Simulation summary

Within r²SCAN+rVV10, a film of P-6m2 MoP(10-11) on Fd-3m NdMg2(110) is found to have an ideal work of separation of 2.79 J m⁻², a shortest film–substrate distance of 2.63 Å and a ΔΦ (MoP relative to NdMg2) of 0.66 eV.

Within r²SCAN+rVV10, against HSE06's band edges, zinc substituting for gallium in trigonal GaCH3Te [P312, trigonal] is found to have an acceptor energy level E_A measured from the top of the valence band of 0.42 eV, an energy separation between the deepest defect level and the nearest band edge of 0.42 eV, an acceptor PL peak energy of 1.54 eV and a classical carrier capture barrier ΔE_b of 2.92 eV.

Holes in MgGeP2 [I-42d] was studied in r²SCAN with spin–orbit coupling, where its Seebeck coefficient (1e+18 cm⁻³ doping, 600 K) equals 607 μV/K, its Seebeck coefficient (1e+19 cm⁻³ doping, 600 K) equals 413 μV/K, its Seebeck coefficient (1e+20 cm⁻³ doping, 600 K) equals 243 μV/K and its Seebeck coefficient (1e+21 cm⁻³ doping, 600 K) equals 115 μV/K.

Within HSE06 hybrid DFT, cubic TaCr2Mn [F-43m, cubic] (+2.4% equibiaxial strain in (111)) is found to have a lowest zone-centre optic mode frequency (negative when imaginary) of 191.8 cm-1.